We ran DFT-r2SCAN on Ca4Rh7As6 (Im-3m) and found that its elastic stiffness constant C11 is 195 GPa, its elastic stiffness constant C12 is 85.9 GPa and its elastic stiffness constant C44 is 81.0 GPa.
When La2PdSi2 (C2/m) is calculated with DFT-r2SCAN, the elastic stiffness constant C46 is -11.0 GPa.
We ran r2SCAN+rVV10 on HfMnTe4 (P2/m) and found that its elastic stiffness constant C46 is 6.1 GPa.
When Pt2B (Pnnm) is calculated with DFT-r2SCAN, the elastic stiffness constant C44 is 50.3 GPa, the elastic stiffness constant C55 is 68.1 GPa and the elastic stiffness constant C66 is 126 GPa.
We ran DFT-r2SCAN on CoNbTa (Fmmm) and found that its elastic stiffness constant C44 is 78.6 GPa, its elastic stiffness constant C55 is 79.8 GPa and its elastic stiffness constant C66 is 74.1 GPa.
We ran DFT-r2SCAN on AuPd8La3 (R3m) and found that its elastic stiffness constant C11 is 162 GPa, its elastic stiffness constant C12 is 94.5 GPa, its elastic stiffness constant C13 is 73.8 GPa, its elastic stiffness constant C33 is 174 GPa, its elastic stiffness constant C44 is 25.6 GPa and its elastic stiffness constant C14 is -5.6 GPa.
When MgZnNi4O8 (C2/m) is calculated with r2SCAN+U, the elastic stiffness constant C46 is 3.2 GPa.
We ran r2SCAN+U on Mg3Fe3P4O16 (P1) and found that its elastic stiffness constant C45 is -2.1 GPa, its elastic stiffness constant C46 is -1.8 GPa and its elastic stiffness constant C56 is -0.8 GPa.
We ran DFT-r2SCAN on MgVCoRu (F-43m) and found that its elastic stiffness constant C11 is 299 GPa, its elastic stiffness constant C12 is 97.9 GPa and its elastic stiffness constant C44 is 91.9 GPa.
We ran DFT-r2SCAN on CuRh4 (I4/m) and found that its elastic stiffness constant C16 is -37.1 GPa.
We ran DFT-r2SCAN on Pd13Te2 (P-1) and found that its elastic stiffness constant C11 is 189 GPa, its elastic stiffness constant C12 is 152 GPa, its elastic stiffness constant C13 is 128 GPa, its elastic stiffness constant C22 is 193 GPa, its elastic stiffness constant C23 is 144 GPa and its elastic stiffness constant C33 is 206 GPa.
When Al5Rh6Mn (Cmmm) is calculated with DFT-r2SCAN, the elastic stiffness constant C44 is 122 GPa, the elastic stiffness constant C55 is 122 GPa and the elastic stiffness constant C66 is 107 GPa.